Simulation summary

According to DFT-r2SCAN, Zn$_2$LaBaSi$_2$ in #164 has a L* of 70, a CIELAB a* of 7, a b* of 2 and a CIE 1976 a,b chroma of 7.
According to DFT-r2SCAN, YZnIn in P-6m2 has a L* of 72, a CIELAB a* of 1, a b* of -3 and a CIE 1976 a,b chroma of 3.